Calculated properties

formula; symmetry; method; remark; net moment per formula unit [μB]
CuLi2As; Cmcm; r²SCAN+rVV10; -; 0.00
AlLi5O4; Pmmn; r2SCAN; -; 0.00
SrCaMn2Bi2H2; P4mm; HSE06; -; 0.00
beta-Nb2CuO6; -; r2SCAN; -; 0.00
PbP2O7; P21; r²SCAN+rVV10; -; 0.00
MnNa2Cl4; Pbam; PBEsol; other calculations of this phase find no net moment; 5.00
Bi8Se3; R-3m; r²SCAN+rVV10; -; 0.00
PaPrO4; I41/amd; r2SCAN; 4f moments left out; 0.00
AgPdFe2; R-3m; r2SCAN; the magnetic order is undecided; 6.13
Pb2PaO4Cl; P4/mmm; PBE; -; 0.00
Pt3CoO6; Cmmm; r²SCAN+U; -; 0.00
ZnNi2Mn; Pmmm; LDA; another spin order may be lower; 4.26